r²SCAN with HSE06 band edges predicts that the $\mathrm{H_{i}}$ defect in trigonal K$_{2}$TeO$_{3}$ in P-3 has a number of unpaired electrons (q = +1) of 0.00, a number of unpaired electrons (q = 0) of 1 and a number of unpaired electrons (q = -1) of 0.00.
r²SCAN with HSE06 band edges predicts that Cr on Zn's site in Zn3Se2S in Cc (site 4a at 0.02 0.42 0.01) has a number of unpaired electrons (q = +2) of 2, a number of unpaired electrons (q = +1) of 3, a number of unpaired electrons (q = 0) of 4 and a number of unpaired electrons (q = -1) of 5.
r²SCAN with HSE06 band edges predicts that the $\mathrm{Cr_{In}}$ defect in monoclinic InAuS in P2$_{1}$/c (remark: further charges may be stable) has a number of unpaired electrons (q = +1) of 2, a number of unpaired electrons (q = 0) of 3 and a number of unpaired electrons (q = -1) of 4.
r²SCAN with HSE06 band edges gives the $\mathrm{F_{O}}$ defect in hexagonal ZnCaOS in P6$_{3}$mc a number of unpaired electrons (q = +1) of 0.00, a number of unpaired electrons (q = 0) of 1 and a number of unpaired electrons (q = -1) of 0.00.
r²SCAN with HSE06 band edges predicts that the $\mathrm{S_{O}}$ defect in aragonite (CaCO$_{3}$) (4c position, (x, y, z) = (0.1, 0.25, 0.58)) (remark: further charges may be stable) has a number of unpaired electrons (q = +2) of 0.00, a number of unpaired electrons (q = +1) of 1 and a number of unpaired electrons (q = 0) of 0.00.
r²SCAN with HSE06 band edges predicts that interstitial Y in KY3F10 in Fm-3m has a number of unpaired electrons (q = +3) of 0.00, a number of unpaired electrons (q = +2) of 1, a number of unpaired electrons (q = +1) of 2, a number of unpaired electrons (q = 0) of 1 and a number of unpaired electrons (q = -1) of 0.00.
r²SCAN+rVV10 with HSE06 band edges predicts that Zn vacancy in MgCd2ZnTe4 in I-4 (remark: further charges may be stable) has a number of unpaired electrons (q = +2) of 0.00, a number of unpaired electrons (q = 0) of 0.00, a number of unpaired electrons (q = -1) of 1 and a number of unpaired electrons (q = -2) of 0.00.
r²SCAN+rVV10 with HSE06 band edges predicts that the $\mathrm{Si_{Ga}}$ defect in orthorhombic GaInS$_{3}$ in Cmc2$_{1}$ (remark: further charges may be stable) has a number of unpaired electrons (q = +1) of 0.00 and a number of unpaired electrons (q = 0) of 1.